DFT results

| Formula | Method | Result |
|---|---|---|
| Fm-3m Pt(110) on Fd-3m MgAl2O4(110) | r2SCAN+rVV10 | d_min (film–substrate) 2.01 Å; interface dipole potential 0.482 eV |
| Cmcm NiB(010) on Pm-3m Ca3SnO(110) | r2SCAN+rVV10 | d_min (film–substrate) 2.69 Å; interface dipole potential 2.88 eV |
| C2/c Ta2O5(100) on top of Cmc21 Si2N2O(100) | r2SCAN+rVV10 | d_min (film–substrate) 1.67 Å |
| Pm-3m LaPd3(110) on I23 Bi12SiO20(110) | r2SCAN+rVV10 | d_min (film–substrate) 2.15 Å; interface dipole potential -1.13 eV |
| Pm-3m RuAl(100) on top of F-43m ZnSe(110) | r2SCAN+rVV10 | d_min (film–substrate) 2.41 Å; interface dipole potential -0.580 eV |
| Fm-3m Pt(111) on P-3m1 HfSe2(0001) | r2SCAN+rVV10 | d_min (film–substrate) 2.49 Å; interface dipole potential 0.672 eV |
| Fm-3m Al(100) on top of P63/mmc SrCuAs(10-10) | r2SCAN+rVV10 | d_min (film–substrate) 2.34 Å; interface dipole potential 0.76 eV |
| P41212 Ti5Si4(101) on top of Pm-3m Ca3PN(110) | r2SCAN+rVV10 | d_min (film–substrate) 1.71 Å; interface dipole potential 2.91 eV |